First-principles data

Formula  Method  Remark  Absolute Seebeck coefficient at 300 K [μV K⁻¹]
amorphous Mo70N30  DFT-r2SCAN  a learned potential made the glass; some cells are partly ordered; not converged  1.3
molybdenum-silicon-nitrogen glass (36 at.% Mo, 17 at.% Si and 47 at.% N)  DFT-r2SCAN  a learned potential made the glass; not converged  -4.1